Calculated properties

hafnium zirconium oxide (Hf3Zr6O) (space group Cmc21) was studied in r2SCAN, where its shear modulus G equals 60 GPa and its Young's modulus equals 152 GPa. Within r2SCAN, Rb2PdH4 (space group P42/mnm) is found to have a formation energy of -0.34 eV atom⁻¹.